Crystal & Space group & Method & Result \\
\hline
NaCmF$_4$ & P3 & r²SCAN & unit-cell volume 236.2 Å³; number of atoms in the cell 18 \\
Sc$_2$RbF$_7$ & Cmmm & PET-MAD-S 1.6 (machine-learned potential) & unit cell volume (20 atoms) 286.6 Å³; volume per atom 14.33 Å³ \\